First-principles data

When BaGe2NbN5 (R3m) is calculated with r2SCAN, the magnetic moment per formula unit is 0.00 μB.
We ran r2SCAN on Ba3BiO6 (P2_1/c) (remark: the magnetic order is undecided) and found that its magnetic moment is 1.0 μB/formula unit.